Calculated properties

With r²SCAN, we obtain for the (100) CsCl-type AgSc surface (top layer Sc, then Ag) a work function of 3.43 eV.